Calculated properties

Task: estimate the DFT (r2SCAN) result for strontium niobium oxide (SrNb4O6) in P4/mmm.
Answer: conventional cell volume (11 atoms) 140.9 Å³ and volume per atom 12.81 Å³

Q: What does r2SCAN+rVV10 give for Cs4U3PuS8 in R-3m?
A: The unit cell volume (hexagonal axes, Z = 3) is 1442 Å³.

Task: estimate the DFT (r2SCAN) result for ZrGe2O6 in P-31m.
Answer: unit cell volume (9 atoms) 94.05 Å³ and volume per atom 10.45 Å³

Task: estimate the DFT (r2SCAN) result for NbCo3Al2 intermetallic in P4/mmm.
Answer: unit cell volume (Z = 1) 74.88 Å³

Q: What does DFT-PBEsol give for silver thallium telluride (AgTlTe) in Pnma?
A: The volume of the unit cell is 321.9 Å³, the number of formula units Z is 4 and the volume per atom is 26.83 Å³.

Task: estimate the DFT (r2SCAN) result for CSi3 in C2/m.
Answer: unit cell volume (Z = 4) 240.2 Å³

Task: estimate the r2SCAN+rVV10 result for potassium bismuth oxide (KBiO2) in C2/c.
Answer: conventional cell volume 294.9 Å³ and number of atoms in the cell 16

Q: What does DFT (LDA) give for cadmium tin magnesium oxide (Cd3Sn2MgO6) in P4mm?
A: The volume of the conventional unit cell is 184.6 Å³ and the number of atoms in the cell is 12.

Task: estimate the PET-OMat-S+D3(BJ) (machine-learned potential) result for CdI2-type tin(IV) selenide.
Answer: cell volume V (3 atoms) 77.13 Å³ and volume per atom 25.71 Å³

Task: estimate the EAM (force field) result for cubic titanium trialuminide.
Answer: conventional cell volume 66.45 Å³, number of atoms in the cell 4 and volume per atom 16.61 Å³

Task: estimate the SevenNet-l3i5 (machine-learned potential) result for manganese iron germanide (MnFeGe2) in P2_1.
Answer: conventional cell volume (8 atoms) 104.0 Å³ and volume per atom 13.00 Å³

Task: estimate the PET-OMat-S+D3(BJ) (machine-learned potential) result for magnesium tin oxide (MgSn2O3) in C2/m.
Answer: volume of the conventional unit cell (Z = 4) 409.3 Å³